Formula  Symmetry  Case  Theory  Result
Zr3GaN  Cmcm, orthorhombic  (011)-oriented surface  r2SCAN  vacuum work function 3.60 eV
Ta2CSe2  P-3m1  -  r²SCAN+rVV10  ε2 at 3 eV excluding the intraband (Drude) term 10; ε2 at 5 eV excluding the intraband (Drude) term 9.8
Mg2CdZnS4  I-42m, tetragonal  negative charge carriers (e⁻)  r²SCAN+SOC  Seebeck coefficient at 600 K and a carrier concentration of 1e+18 cm⁻³ -400 μV K⁻¹; Seebeck coefficient at 600 K and a carrier concentration of 1e+19 cm⁻³ -211 μV K⁻¹; Seebeck coefficient at 600 K and a carrier concentration of 1e+20 cm⁻³ -70 μV K⁻¹
quaternary Heusler VCoRuSi  -  -  r2SCAN  reflectivity (450 nm) 62 %; reflectivity (550 nm) 55 %; reflectivity (633 nm) 48 %; reflectivity (650 nm) 47 %
trigonal TiSe2 (0001) covered by cubic Na (110), lattice match 2  -  -  r²SCAN+rVV10  work of separation per unit area 1.25 J/m²; minimum interfacial distance 2.70 Å; work function of Na minus that of TiSe2 -2.64 eV
NaAc(CO3)2  Pmc21, orthorhombic  -  r²SCAN shifted to the HSE06 gap  refractive index n along [100] at λ = 589 nm 1.73; real part of the refractive index for E ∥ b at 589 nm 1.70; refractive index along the c axis at 589 nm 1.60
BaMgAl2Si  Imm2, orthorhombic  -  r2SCAN  size of the Mg NMR quadrupolar coupling CQ 4.20 MHz; highest nuclear quadrupole resonance frequency of magnesium 1.26 MHz; principal EFG component Vzz at the Si site -3.53 ×10²¹ V/m²; asymmetry parameter η of the Si EFG tensor 0.26
vanadium monosulfide (VS)  Cmcm, orthorhombic  vanadium 2p3/2 core state  HSE06  core-level binding energy referenced to the VBM 510.64 eV